[PW91] magnesium silicon nitride (space group R3m): unit cell volume (hexagonal axes) = 134.5 Å³, number of formula units Z = 3
[LDA] rubidium metaborate (space group Fd3̄m): volume of the unit cell (32 atoms) = 328.3 Å³, volume per atom = 10.26 Å³
[SevenNet-0 (machine-learned potential)] KMgAsO₄ (space group I4̄): volume of the conventional unit cell = 256.6 Å³, number of formula units Z = 2
[r²SCAN+rVV10] TaI3Br2 (space group P-1): volume of the unit cell = 431.6 Å³, number of atoms in the cell = 12
[r²SCAN+rVV10] VO(OH) (space group Cmc21): unit-cell volume (Z = 4) = 145.0 Å³, volume per atom = 9.060 Å³
[r2SCAN] MgAg₅Zn₄ (space group C2/m): cell volume V (40 atoms) = 652.8 Å³, volume per atom = 16.32 Å³
[r2SCAN] BaSrHf₂O₆ (space group Cmmm): volume of the unit cell (20 atoms) = 284.4 Å³
[LDA] YNi2Pt3 (space group Cmmm): cell volume (12 atoms) = 186.0 Å³